First-principles data

Calculations on FeIn2 [Fddd] with DFT (PBEsol) (remark: not the ground state) yield a unit cell volume of 435.3 Å³ and a number of formula units Z of 8.
Calculations on orthorhombic perovskite LaScO3 with PET-MAD-S 1.6 (machine-learned potential) yield a unit cell volume of 265.1 Å³ and a number of formula units Z of 4.
With HSE06 hybrid DFT, we obtain for tetragonal La1 Na1 O2 [I41/amd] a unit cell volume (Z = 4) of 262.4 Å³.
Calculations on monoclinic As1 S5 Y1 Zr1 [P21] with r2SCAN+rVV10 yield a unit cell volume (32 atoms) of 651.8 Å³.
With DFT (PBE), we obtain for trigonal Al2 La1 O6 Sc1 [P-3m1] a volume of the unit cell of 121.1 Å³, a number of formula units Z of 1 and a volume per atom of 12.11 Å³.
With r2SCAN meta-GGA, we obtain for cubic Eu1 H3 Rh1 [Pm-3m] a unit cell volume (Z = 1) of 51.70 Å³.
With EAM (force field), we obtain for Co2AgCu2 [C2/m] a unit-cell volume (10 atoms) of 128.7 Å³.
Calculations on monoclinic Lu1 Mn15 Sb16 Sr8 [Cm] with r2SCAN+rVV10 yield a unit cell volume of 2250 Å³ and a number of atoms in the cell of 80.
Calculations on triclinic Al1 Be1 In1 S1 Se3 [P1] with r2SCAN+rVV10 yield a unit cell volume (Z = 1) of 161.4 Å³.
With r2SCAN meta-GGA, we obtain for orthorhombic P1 Sb2 Sc5 [Pnma] a volume of the unit cell (Z = 4) of 690.6 Å³ and a volume per atom of 21.58 Å³.
With DFT (PBEsol), we obtain for monoclinic Nb1 Os1 Rh2 [C2/m] a unit cell volume (8 atoms) of 114.9 Å³.
Calculations on cubic Cs2AgBiBr6 with rev-vdW-DF2 yield a unit cell volume of 1440 Å³ and a number of formula units Z of 4.
Calculations on AgCdO2 [R-3m] with DFT (PBEsol) yield a unit-cell volume (hexagonal axes) of 151.3 Å³ and a number of atoms in the cell of 12.
With HSE06 hybrid DFT, we obtain for tetragonal Ga2 Hg1 P4 Si1 [I-42m] a unit-cell volume (16 atoms) of 331.7 Å³ and a volume per atom of 20.73 Å³.
With optB86b-vdW, we obtain for orthorhombic Ca1 I4 Sn1 [Pmma] a unit cell volume of 489.7 Å³ and a number of formula units Z of 2.
Calculations on GdAg2Si2 [I4/mmm] with DFT (PBEsol) yield a cell volume V of 180.4 Å³ and a number of formula units Z of 2.
Calculations on monoclinic C7H3F2Bi [P21/m] with rVV10 yield a cell volume V (Z = 2) of 347.4 Å³.
With r2SCAN meta-GGA, we obtain for monoclinic Mo7 Re1 W1 [C2/m] a conventional cell volume of 560.9 Å³, a number of atoms in the cell of 36 and a volume per atom of 15.58 Å³.
With r2SCAN meta-GGA, we obtain for tetragonal Co2 La5 Zn1 [I4/mcm] a unit cell volume (32 atoms) of 864.0 Å³ and a volume per atom of 27.00 Å³.
Calculations on orthorhombic O8 Ti2 V1 W1 [Pmmm] with SevenNet-0 (machine-learned potential) (remark: doubtful: it relaxed to a cell whose proportions differ from the given one's by over 8%) yield a volume of the unit cell (Z = 1) of 133.6 Å³.
With PET-MAD-S 1.6 (machine-learned potential), we obtain for hexagonal ordered W0.4Mo0.6N [P-6m2] a unit cell volume of 101.1 Å³ and a number of atoms in the cell of 10.
With DFT (PBE), we obtain for cubic ordered Mg0.25Cd0.75Se [P-43m] a unit cell volume of 232.4 Å³, a number of atoms in the cell of 8 and a volume per atom of 29.05 Å³.
Calculations on tetragonal Ir1 Ni2 Rh1 [I-4m2] with DFT (PBEsol) yield a conventional cell volume (Z = 2) of 96.85 Å³.
Calculations on trigonal Cu2 La1 Lu1 Ni2 [P-3m1] with DFT (PBEsol) yield a unit cell volume (6 atoms) of 105.6 Å³ and a volume per atom of 17.60 Å³.